Crystal  Method  Remark  Result
P-3m1 HfTe2(0001) on P63/m Si3N4(0001)  r2SCAN+rVV10  this method failed a lab check: work of separation  work of separation 0.44 J/m²
Fm-3m SrS(100) on Pnma ThSe2(100)  r2SCAN+rVV10  -  work of separation 0.28 J/m²; shortest distance across 3.15 Å; interface dipole -0.47 eV
Tl(0001) bonded to brookite-structured TiO₂(001)  r2SCAN+rVV10  this method failed a lab check: a work of adhesion's change between two substrates  work of separation 0.520 J/m²; work of adhesion (at most twice the metal's surface energy) 0.524 J/m²; contact angle 83.3 degrees
ZnGeN₂(010)/Ba₃GeO(010) stack  r2SCAN+rVV10  -  work of separation 1.69 J/m²; shortest distance across 1.80 Å
InGaSb₂(100) [zincblende (110)]/ZrGeO₄(112) stack  r2SCAN+rVV10  -  work of separation 1.01 J/m²; shortest distance across 1.86 Å; interface dipole -0.74 eV
SiGe(110)/GaAs(110) stack  r2SCAN+rVV10  -  work of separation 2.30 J/m²; shortest distance across 2.39 Å; interface dipole 0.24 eV
KF(100)/SrZnF₄(001) stack  r2SCAN+rVV10  -  work of separation 0.575 J/m²; shortest distance across 2.50 Å; interface dipole -1.86 eV
Fm-3m NaF(100) on Pm-3m BaSnO3(100)  r2SCAN+rVV10  -  work of separation 0.751 J/m²; shortest distance across 2.16 Å; interface dipole -1.17 eV
Bi₂S₃(100)/BaSrTi₂O₆(100) [perovskite (110)] stack  r2SCAN+rVV10  -  work of separation 0.11 J/m²; shortest distance across 1.62 Å; interface dipole 0.30 eV
SrSn(111)/BaSrTi₂O₆(100) [perovskite (110)] stack  r2SCAN+rVV10  this method failed a lab check: work of separation  work of separation 1.39 J/m²
SnO₂(100)/Sb₂Se₃(100) stack  r2SCAN+rVV10  -  work of separation 0.38 J/m²; shortest distance across 2.23 Å; interface dipole 1.00 eV
TaNi₂(110)/RbYS₂(101̄4) stack  r2SCAN+rVV10  this method failed a lab check: work of separation  work of separation 1.40 J/m²
Pmn21 WTe2(001) on Fd-3m SrPd2(111)  r2SCAN+rVV10  -  work of separation 1.28 J/m²; shortest distance across 2.54 Å; contact potential 1.79 eV
LiOH(001)/tetragonal BaTiO₃(100) stack  r2SCAN+rVV10  -  work of separation 0.689 J/m²; shortest distance across 1.66 Å; interface dipole -2.08 eV
Pm-3m LaMg(111) on P63/mmc V2AlC(0001)  r2SCAN+rVV10  -  work of separation 2.80 J/m²; shortest distance across 2.32 Å; contact potential -2.32 eV
Pnnm FeP2(001) on Fm-3m ZrO2(110), fit 2  r2SCAN+rVV10  -  work of separation 1.65 J/m²; shortest distance across 1.67 Å; interface dipole 1.70 eV
Fm-3m Co2MnSi(110) on Fm-3m ScAs(100)  r2SCAN+rVV10  -  work of separation 2.24 J/m²; shortest distance across 2.38 Å; contact potential 0.443 eV
MgTiO₃(0001)/SrGeTeO₆(0001) stack  r2SCAN+rVV10  -  work of separation 1.34 J/m²; shortest distance across 2.36 Å; interface dipole 3.14 eV
P-4m2 AlGaAs2(112) [zincblende (110)] on Fd-3m Ge(110), fit 2  r2SCAN+rVV10  -  work of separation 2.11 J/m²; shortest distance across 2.44 Å; interface dipole -0.217 eV
P6/mmm YSi2(10-10) on Pm-3m RuAl(110)  r2SCAN+rVV10  -  work of separation 3.76 J/m²; shortest distance across 2.22 Å; contact potential -0.16 eV
hexagonal NbN(101̄1)/TiTe₂(0001) stack  r2SCAN+rVV10  -  work of separation 1.79 J/m²; shortest distance across 2.83 Å; contact potential -1.21 eV
AlAs(110)/Zn₃P₂(100) stack  r2SCAN+rVV10  -  work of separation 1.72 J/m²; shortest distance across 2.36 Å; interface dipole 0.08 eV
LiI(100)/SnO₂(110) stack, lattice match 2  r2SCAN+rVV10  -  work of separation 0.765 J/m²; shortest distance across 1.84 Å; interface dipole -0.773 eV
MgAl₂O₄(111)/CaNb₂O₄(010) stack  r2SCAN+rVV10  -  work of separation 2.94 J/m²; shortest distance across 1.87 Å; interface dipole -0.113 eV
P6/mmm ScB2(11-20) on Pnma MoO3(100)  r2SCAN+rVV10  this method failed a lab check: work of separation  work of separation 3.17 J/m²
SrCaSi(001)/rhombohedral Al₂O₃(011̄2) stack, lattice match 3  r2SCAN+rVV10  -  work of separation 0.957 J/m²; shortest distance across 2.38 Å; interface dipole -0.676 eV
Cmc21 SrBi2Ta2O9(100) on Pnma SrHfO3(010)  r2SCAN+rVV10  -  work of separation 1.72 J/m²; shortest distance across 2.32 Å; interface dipole 3.74 eV
NbGe₂(0001)/PdCu₃(100) stack, lattice match 3  r2SCAN+rVV10  -  work of separation 3.50 J/m²; shortest distance across 2.44 Å; contact potential -0.406 eV
CaTe(100)/Sc₂O₃(100) stack  r2SCAN+rVV10  -  work of separation 1.24 J/m²; shortest distance across 2.19 Å; interface dipole 2.03 eV
Ru(0001)/TaSi₂(0001) stack  r2SCAN+rVV10  -  work of separation 5.78 J/m²; shortest distance across 2.48 Å; contact potential 0.818 eV
P63/mmc Be(0001) on I41/amd YSi2(103)  r2SCAN+rVV10  -  work of separation 1.70 J/m²; shortest distance across 2.12 Å; contact potential 1.10 eV
Cu₃Sn(100)/Pd₇Se₂(100) stack  r2SCAN+rVV10  -  work of separation 2.44 J/m²; shortest distance across 2.55 Å; contact potential -0.40 eV